Simulation summary

crystal; symmetry; method; result
HfSi3C4; P3m1; DFT-PBEsol; volume of the conventional unit cell (8 atoms) 92.96 Å³
TiVNi2SiGe3; C2/m; DFT-PBEsol; "volume of the conventional unit cell 210.6 Å³; number of atoms in the cell 16; volume per atom 13.16 Å³"
FrTlMnF5; Pmmm; Hartree-Fock; "volume of the conventional unit cell 191.1 Å³; number of formula units Z 1; volume per atom 23.88 Å³"
SrPt3P; I4mm; MACE-MPA-0 (machine-learned potential); volume of the conventional unit cell (Z = 2) 186.7 Å³
low cristobalite (silicon dioxide); -; DFT-PBE; "volume of the conventional unit cell 182.6 Å³; number of atoms in the cell 12; volume per atom 15.22 Å³"
KLaZr2O6; Amm2; DFT-PBE; volume of the conventional unit cell (20 atoms) 290.2 Å³
Sr4In6O12Te; I-43m; DFT (r2SCAN); "volume of the conventional unit cell 1075 Å³; number of atoms in the cell 46"
SrCo2GeP; I4mm; PET-OMat-S (machine-learned potential); "volume of the conventional unit cell 173.6 Å³; number of atoms in the cell 10; volume per atom 17.36 Å³"
C3H10Br3NSn; P21; r2SCAN+rVV10; volume of the conventional unit cell (36 atoms) 484.9 Å³
CdGaAsSe; R3m; vdW-DF2; "volume of the conventional unit cell (hexagonal axes, Z = 3) 348.3 Å³; volume per atom 29.02 Å³"
SrW5Si3; Pmma; DFT (r2SCAN); "volume of the conventional unit cell 1284 Å³; number of atoms in the cell 72"
Sc2MoTc3; P63/mmc; DFT (LDA); "volume of the conventional unit cell 196.3 Å³; number of atoms in the cell 12"